Computed values

At the r2SCAN+rVV10 with HSE06 band edges level, interstitial H in Zr2SeS3 (C2/m) (remark: further charges may be stable) shows a transition level above valence band (+1/-1) of 1.26 eV and a transition level below conduction band (+1/-1) of 0.08 eV.
According to r²SCAN, a vacancy of Al next to interstitial H in alpha-Al2O3 (R-3c) (remark: the host may rearrange around v_Al–H_i(+2); the host may rearrange around v_Al–H_i(+1)) has a transition level above valence band (+2/+1) of -0.17 eV.
At the PBE0 level, N on O's site next to N on O's site in MgO (Fm-3m) shows a transition level above valence band (+3/+2) of 1.73 eV, a transition level above valence band (+2/-1) of 2.69 eV and a transition level above valence band (-1/-2) of 3.80 eV.
At the HSE06 level, a Nb_Dy center in tetragonal dysprosium orthoniobate (remark: 4f levels left out) shows a transition level above valence band (+2/+1) of 3.32 eV, a transition level below conduction band (+2/+1) of 2.14 eV, a transition level above valence band (+1/0) of 4.11 eV and a transition level below conduction band (+1/0) of 1.34 eV.
According to HSE06, interstitial Cu in 2H-CuInO2 (P63/mmc) has a transition level above valence band (+1/0) of 1.58 eV and a transition level below conduction band (+1/0) of 0.10 eV.
According to HSE06, Mg_Si–As_Si in alpha-quartz silicon dioxide (remark: the host may rearrange around As_Si–Mg_Si(+1)) has a transition level above valence band (+1/0) of 1.37 eV and a transition level below conduction band (+1/0) of 6.41 eV.
At the HSE06 level, O on As's site next to a vacancy of As in zinc-blende GaAs (F-43m) (remark: the host may rearrange around O_As–v_As(0); O_As–v_As(-2) can rearrange into a lower defect; the host may rearrange around O_As–v_As(-2); O_As–v_As can rearrange into a lower defect) shows a transition level above valence band (0/-2) of 1.18 eV and a transition level below conduction band (0/-2) of 0.17 eV.
According to DD-RSH-CAM, interstitial Ni in ZrO2 (P42/nmc) (remark: further charges may be stable) has a transition level above valence band (+1/0) of 6.60 eV and a transition level below conduction band (+1/0) of 0.06 eV.
At the HSE06 level, a Bi_Hf center in a-O₆₆.₆₇Hf₃₃.₃₃ (site average) (remark: this method failed its lab check; a learned potential made the glass) shows a transition level above valence band (+1/0) of 1.83 eV, a transition level below conduction band (+1/0) of 3.79 eV, a transition level above valence band (0/-1) of 1.47 eV, a transition level below conduction band (0/-1) of 4.15 eV, a transition level above valence band (-1/-2) of 4.90 eV and a transition level below conduction band (-1/-2) of 0.72 eV.
At the HSE06 level, an Yᵢ center in γ-YDS shows a transition level above valence band (+3/+2) of 4.07 eV, a transition level below conduction band (+3/+2) of 2.66 eV, a transition level above valence band (+2/+1) of 5.11 eV, a transition level below conduction band (+2/+1) of 1.61 eV, a transition level above valence band (+1/0) of 5.92 eV and a transition level below conduction band (+1/0) of 0.81 eV.
At the HSE06 level, a Nᵢ center in Sr₂O(CN₂) (R3̄m, #166) shows a transition level above valence band (+1/0) of 1.41 eV, a transition level below conduction band (+1/0) of 3.51 eV, a transition level above valence band (0/-1) of 2.34 eV and a transition level below conduction band (0/-1) of 2.58 eV.
According to r2SCAN with HSE06 band edges, a Pb_Bi center in BiCdS₂Br (C2/m, #12) (remark: further charges may be stable) has a transition level above valence band (+1/-1) of 0.40 eV and a transition level below conduction band (+1/-1) of 2.18 eV.
According to r2SCAN with HSE06 band edges, a Va_N center in indium(III) nitride (InN) (F4̄3m, #216) has a transition level above valence band (+1/0) of 0.46 eV and a transition level below conduction band (+1/0) of 0.01 eV.
At the HSE06 level, a C_Si center in a-O₆₂.₅Al₂₅Si₁₂.₅ (site average) (remark: this method failed its lab check; a learned potential made the glass; HSE06 spreads holes too much in silica) shows a transition level above valence band (0/-1) of 5.34 eV, a transition level below conduction band (0/-1) of 0.40 eV, a transition level above valence band (-1/-2) of 3.42 eV, a transition level below conduction band (-1/-2) of 2.32 eV, a transition level above valence band (0/-2) of 4.38 eV and a transition level below conduction band (0/-2) of 1.36 eV.
According to HSE06, a Li_Cd center in CdZn₃Se₄ (Amm2, #38) has a transition level above valence band (0/-1) of 0.06 eV and a transition level below conduction band (0/-1) of 1.97 eV.
According to HSE06, a Hᵢ center in Ga₂TeS₄ (I4/m, #87) (remark: further charges may be stable) has a transition level above valence band (+1/-1) of 1.66 eV and a transition level below conduction band (+1/-1) of 0.93 eV.
According to DD-RSH-CAM, a Va_S center in Sr₄Se₃S (P4/mmm, #123) (remark: further charges may be stable) has a transition level above valence band (+2/+1) of 1.98 eV, a transition level below conduction band (+2/+1) of 1.81 eV, a transition level above valence band (+1/0) of 3.11 eV and a transition level below conduction band (+1/0) of 0.68 eV.
According to r²SCAN, Ti_Si–Be_Si in 4H-carborundum has a transition level above valence band (0/-1) of 0.21 eV and a transition level above valence band (-1/-2) of 0.75 eV.
At the HSE06 level, P on S's site in Be2TeS (I-42d) (remark: further charges may be stable) shows a transition level above valence band (0/-1) of 0.65 eV and a transition level below conduction band (0/-1) of 2.34 eV.
At the r2SCAN+rVV10 with HSE06 band edges level, a Hᵢ center in SrSn₃S₄ (Pm, #6) shows a transition level above valence band (+1/-1) of 0.53 eV and a transition level below conduction band (+1/-1) of 0.55 eV.
At the r2SCAN with HSE06 band edges level, an In_Ti center in indium titanate (In₂TiO₅) (Pnma, #62) shows a transition level above valence band (0/-1) of 1.06 eV and a transition level below conduction band (0/-1) of 2.63 eV.
According to r2SCAN with HSE06 band edges, a Va_O center in hexagonal delafossite copper scandium oxide (remark: further charges may be stable) has a transition level above valence band (+2/+1) of 0.70 eV, a transition level below conduction band (+2/+1) of 2.97 eV, a transition level above valence band (+1/0) of 1.15 eV and a transition level below conduction band (+1/0) of 2.51 eV.
At the HSE06 level, a Va_O center in Mg₂OSe (Pmmn, #59) (remark: further charges may be stable) shows a transition level above valence band (+2/+1) of 1.13 eV, a transition level below conduction band (+2/+1) of 2.44 eV, a transition level above valence band (+1/0) of 1.72 eV and a transition level below conduction band (+1/0) of 1.85 eV.
At the r2SCAN with HSE06 band edges level, a K_Ba center in K2NiF4-type dibarium stannate (remark: further charges may be stable) shows a transition level above valence band (0/-1) of 0.88 eV and a transition level below conduction band (0/-1) of 3.49 eV.
At the HSE06 level, a Va_O center in La₂Ti₂O₅S₂ (I4/mmm, #139) (8g site at (0, 0.5, 0.09)) (remark: further charges may be stable; By its imaginary polar vibration the perfect crystal would distort at 0 K, and these numbers are for the undistorted form) shows a transition level above valence band (+2/+1) of 1.65 eV and a transition level below conduction band (+2/+1) of 0.42 eV.
According to r2SCAN with HSE06 band edges, a Va_O center in magnesium chromate(VI) (MgCrO₄) (Cmcm, #63) (8f site, fractional coordinates 0, 0.25, 0.04) (remark: further charges may be stable) has a transition level above valence band (+2/+1) of 1.71 eV, a transition level below conduction band (+2/+1) of 2.08 eV, a transition level above valence band (+1/0) of 2.78 eV and a transition level below conduction band (+1/0) of 1.00 eV.
At the HSE06 level, a Pbᵢ center in PbAs₂O₆ (P3̄1m, #162) (remark: further charges may be stable) shows a transition level above valence band (+2/+1) of 3.01 eV, a transition level below conduction band (+2/+1) of 0.85 eV, a transition level above valence band (+1/0) of 3.30 eV and a transition level below conduction band (+1/0) of 0.56 eV.
At the r2SCAN with HSE06 band edges level, S on F's site in Y(CN2)F (P21/m) (remark: further charges may be stable) shows a transition level above valence band (+1/0) of 1.57 eV, a transition level below conduction band (+1/0) of 2.99 eV, a transition level above valence band (0/-1) of 1.75 eV and a transition level below conduction band (0/-1) of 2.81 eV.
At the r2SCAN with HSE06 band edges level, a Mg_In center in stannite CuZn₂InSe₄ (remark: further charges may be stable) shows a transition level above valence band (0/-1) of 0.21 eV and a transition level below conduction band (0/-1) of 1.23 eV.
At the DD-RSH-CAM level, a Zr_La center in double perovskite La₂MgGeO₆ shows a transition level above valence band (-2/-3) of 6.69 eV and a transition level below conduction band (-2/-3) of 0.41 eV.
At the r2SCAN with HSE06 band edges level, In vacancy in In3GaO6 (Ia-3) shows a transition level above valence band (-2/-3) of 2.15 eV and a transition level below conduction band (-2/-3) of 0.59 eV.
At the r2SCAN with HSE06 band edges level, Al on Si's site in BaSi2O5 (C2/c) (site 8f at 0.24 0.38 0.18) shows a transition level above valence band (0/-1) of 1.67 eV and a transition level below conduction band (0/-1) of 4.91 eV.